DFT results

compound, symmetry, case, theory, remark, result
Ba1 F6 Ti1, "R-3m, no. 166", O_F center, r2SCAN with HSE06 band edges, -, luminescence band width at 300 K for capture of a hole by the defect with charge -1 0.89 eV
CaMgP2O7, P-1, Ca vacancy, r2SCAN with HSE06 band edges, -, 300 K emission peak width (FWHM) for capture of a CBM electron by the -1 charge state 0.90 eV
Cd1 Te2 Zn1, "Cm, no. 8", Te_i center, r2SCAN+rVV10 with HSE06 band edges, -, 300 K emission peak width (FWHM) for capture of a CBM electron by the +1 charge state 0.21 eV
ferroelectric LiNbO3, -, Ce_Li center, r2SCAN with HSE06 band edges, further charges may be stable, luminescence band width at 300 K for capture of a hole by the defect with charge +2 0.60 eV
As1 Ge1 P1 Zn1, "Cc, no. 9", V_As center, r2SCAN with HSE06 band edges, further charges may be stable, 300 K emission peak width (FWHM) for capture of a CBM electron by the 0 charge state 0.25 eV
Cu2 Mg1 S4 Ti1, "I-42m, no. 121", Nb_Ti center, r2SCAN with HSE06 band edges, further charges may be stable, luminescence band width at 300 K for capture of a hole by the defect with charge 0 0.26 eV
Ca3In2Si3O12 garnet, -, In_Ca center, r2SCAN with HSE06 band edges, -, luminescence band width at 300 K for capture of a hole by the defect with charge 0 0.67 eV
ReO3-type AlF3, -, V_F center, r2SCAN with HSE06 band edges, "The perfect crystal gains by a distortion that a defect or a carrier set off in another calculation, so it is probably unstable at 0 K, and these numbers are for the undistorted form", luminescence band width at 300 K for capture of a hole by the defect with charge 0 1.05 eV
SrSc2S4, Pnma, interstitial S, r2SCAN with HSE06 band edges, further charges may be stable, luminescence band width at 300 K for capture of a hole by the defect with charge -2 0.53 eV
K3 Na1 O6 Th2, "C2/c, no. 15", Th_Na center, r2SCAN with HSE06 band edges, -, luminescence band width at 300 K for capture of a hole by the defect with charge +2 0.59 eV
Cd1 S4 Zn3, "P-43m, no. 215", S_Zn center, r2SCAN with HSE06 band edges, -, luminescence band width at 300 K for capture of a hole by the defect with charge -1 0.59 eV
Ca6SnO8, Fm-3m, interstitial H, r2SCAN with HSE06 band edges, -, luminescence band width at 300 K for capture of a hole by the defect with charge -1 0.64 eV
As2 Mg3, "Ia-3, no. 206", "Ge_As center, Wyckoff position 8a (0, 0, 0)", r2SCAN with HSE06 band edges, -, 300 K emission peak width (FWHM) for capture of a CBM electron by the 0 charge state 0.33 eV
Cs2 Te2, "Pbam, no. 55", Sb_Te center, r2SCAN+rVV10 with HSE06 band edges, -, 300 K emission peak width (FWHM) for capture of a CBM electron by the 0 charge state 0.30 eV
CaIn2O4, Fd-3m, Ni on In's site, r2SCAN with HSE06 band edges, -, luminescence band width at 300 K for capture of a hole by the defect with charge 0 0.59 eV
TiGe2O6, C2/c, "O vacancy, site 8f at 0.14 0.23 0.24", r2SCAN with HSE06 band edges, -, luminescence band width at 300 K for capture of a hole by the defect with charge -1 0.60 eV